## MnBPO in No. 26
r2SCAN+U and HSE06 results
highest longitudinal-optic (LO) polar mode frequency: 1043 cm⁻¹

## Mg<sub>3</sub>Ta<sub>2</sub>O<sub>8</sub> in No. 64
r²SCAN results
highest longitudinal-optic (LO) polar mode frequency: 892 cm⁻¹